First-principles data

compound  symmetry  system  functional  result
(111) Ba3SrS4 surface  P4/mmm  terminated by half a plane of BaS, with BaS and SrS beneath, from the bulk band edges  HSE06  conduction band minimum below the vacuum level 1.8 eV
HoPaS4  P2/m  -  r2SCAN+rVV10  m_h* at 7° from [10−1] 0.57 m_e; b-axis hole effective mass 1.2 m_e; m_h* at 14° from [101] 2.9 m_e